Simulation summary

| Crystal | Symmetry | Theory | Result |
|---|---|---|---|
| cubic AgRh4Te8 | F-43m | r2SCAN+rVV10 | Ag 4d PDOS at EF (states/eV/Ag atom) 0.15; Rh 4d PDOS at EF (states/eV/Rh atom) 0.43; Te 5s PDOS at EF (states/eV/Te atom) 0.006; Te 5p PDOS at EF (states/eV/Te atom) 0.66 |
| orthorhombic NbPdPt | Pmmm | r2SCAN meta-GGA | Nb 4d PDOS at EF (states/eV/Nb atom) 0.92; Pd 4d PDOS at EF (states/eV/Pd atom) 0.27; Pt 5d PDOS at EF (states/eV/Pt atom) 0.28 |
| Zr4V2Zn3C3 | C2/c | r2SCAN meta-GGA | Zr 4d PDOS at EF (states/eV/Zr atom) 0.58; V 3d PDOS at EF (states/eV/V atom) 1.08; Zn 3d PDOS at EF (states/eV/Zn atom) 0.016; C 2p PDOS at EF (states/eV/C atom) 0.092 |
| orthorhombic Mg2Pt3Cu | Cmmm | r2SCAN meta-GGA | Pt 5d PDOS at EF (states/eV/Pt atom) 0.24; Cu 3d PDOS at EF (states/eV/Cu atom) 0.13 |